Computed values

With vdW-DF-C09, we obtain for Cs₃AuC₄N₄ in #161 a unit cell volume (hexagonal axes) of 1676 Å³ and a number of atoms in the cell of 72.
Calculations on Nb4Ti4Ru4Al3Ga in P-43m with DFT-PBEsol yield a cell volume of 243.0 Å³ and a number of formula units Z of 1.
With DFT (r2SCAN), we obtain for ordered ZnSnAs₀.₅PSb₀.₅ in #1 a volume of the conventional unit cell of 202.2 Å³ and a number of atoms in the cell of 8.
With DFT (r2SCAN), we obtain for Sc2S3 in Fddd a unit-cell volume (80 atoms) of 1708 Å³ and a volume per atom of 21.35 Å³.
With r2SCAN+U, we obtain for PbFe2PaO8 in I-4m2 a unit cell volume (24 atoms) of 317.3 Å³ and a volume per atom of 13.22 Å³.
With revPBE, we obtain for L12 Pt₃In a volume of the unit cell of 67.06 Å³ and a number of formula units Z of 1.
With r2SCAN+rVV10, we obtain for BaCd2MnTe4 in P3121 a conventional cell volume (Z = 3) of 846.7 Å³ and a volume per atom of 35.28 Å³.
Calculations on TaZr₂ in #191 with DFT (r2SCAN) yield a unit cell volume (3 atoms) of 62.62 Å³ and a volume per atom of 20.87 Å³.
With SevenNet-0+D3(BJ) (machine-learned potential), we obtain for ordered AlAs₀.₅P₀.₅ in #160 a unit cell volume (hexagonal axes) of 514.3 Å³ and a number of atoms in the cell of 24.
With DFT-PBE, we obtain for indium metal (In) in #221 (remark: doubtful) a volume of the unit cell of 28.97 Å³ and a number of atoms in the cell of 1.
Calculations on WSn₂S₆ in #148 with r2SCAN+rVV10 yield a cell volume (hexagonal axes, 27 atoms) of 597.1 Å³ and a volume per atom of 22.11 Å³.
With r2SCAN+rVV10, we obtain for PbSnTe₂ in #123 a volume of the conventional unit cell (4 atoms) of 132.0 Å³.
With DFT (r2SCAN), we obtain for CrCo₂B₄ in #71 a unit cell volume of 105.2 Å³ and a number of atoms in the cell of 14.
With DFT-PBEsol, we obtain for Cr3CuZn4 in Im-3m a cell volume of 209.2 Å³ and a number of atoms in the cell of 16.
Calculations on Hf₃₆Si₁₇C₁₈Sb in #187 with DFT (r2SCAN) yield a unit cell volume (Z = 1) of 1120 Å³ and a volume per atom of 15.55 Å³.
With HISS, we obtain for Hg₂Cd₃S₄Se in #160 a cell volume (hexagonal axes) of 776.0 Å³ and a number of formula units Z of 3.
With DFT (r2SCAN), we obtain for CsAu₃S₂ in #164 a volume of the conventional unit cell (6 atoms) of 180.4 Å³.
Calculations on Sc₄Mg₃Fe in #123 with DFT (r2SCAN) yield a volume of the conventional unit cell (8 atoms) of 173.7 Å³.
Calculations on face-centered cubic elemental tantalum with rSCAN yield a unit cell volume of 74.50 Å³ and a number of atoms in the cell of 4.
With MACE-MPA-0+D3(BJ) (machine-learned potential), we obtain for CaBiAsO6 in P312 a conventional cell volume (Z = 1) of 119.5 Å³.
With mBEEF, we obtain for K₂PCl₅ in #107 a unit cell volume (Z = 2) of 460.2 Å³.
With MACE-MPA-0 (machine-learned potential), we obtain for W₂AlPt in #47 a unit cell volume (Z = 1) of 61.45 Å³ and a volume per atom of 15.36 Å³.
Calculations on SrNi₂Ge₂ in #139 with DFT (LDA) yield a volume of the unit cell (Z = 2) of 168.5 Å³.
Calculations on Tm2Te5O13 in P-1 with r2SCAN+rVV10 yield a unit cell volume of 586.8 Å³ and a number of atoms in the cell of 40.